{"formula": "tetragonal MgNi₂Zr", "sg": "P4/mmm, no. 123", "xc": "PBEsol+DMFT", "Sommerfeld coefficient γ [mJ/(mol K²)]": 8.916}